r2SCAN+rVV10 shifted to the HSE06 gap predicts that Cl4HgKRb in P21/m has a static index of refraction (electronic only) of 1.70, a high-frequency dielectric constant of 2.87, a real part of the complex refractive index at 589 nm of 1.73, a long-wavelength Δn of 0.035, a 589 nm birefringence of 0.034 and a V-number of 27.
r2SCAN shifted to the HSE06 gap predicts that KCu(HSeO3)2Br in P2/c has a static index of refraction (electronic only) of 1.76, a high-frequency dielectric constant of 3.11, a real part of the complex refractive index at 589 nm of 1.80, a long-wavelength Δn of 0.114, a 589 nm birefringence of 0.130 and a V-number of 33.
r2SCAN+rVV10 shifted to the HSE06 gap gives LiBNH5 in Pbca a static index of refraction (electronic only) of 1.63, a high-frequency dielectric constant of 2.64, a real part of the complex refractive index at 589 nm of 1.64, a long-wavelength Δn of 0.017, a 589 nm birefringence of 0.018 and a V-number of 52.
r2SCAN shifted to the HSE06 gap predicts that FeNaSe2 in C2/c has a static index of refraction (electronic only) of 2.55, a high-frequency dielectric constant of 6.50, a real part of the complex refractive index at 589 nm of 3.09, a long-wavelength Δn of 0.336, a 589 nm birefringence of 0.487 and an absorption threshold for vertical transitions at α = 1 μm⁻¹ of 2.30 eV.